First-principles data

AM05 run on Mo2CoNiSi2 (R-3m, #166) (remark: another spin order may be lower) finished: total magnetic moment = 1.19 μB/formula unit